First-principles data

formula; space group; system; method; mean separation between the doped site and its nearest neighbour (NN) [angstrom]; volume change per atom [%]
In₃PtLa; I4mm; substitutional tin impurity at the indium site (SnIn) (9-fold site), 1 out of 15; r²SCAN; 2.573; 0.429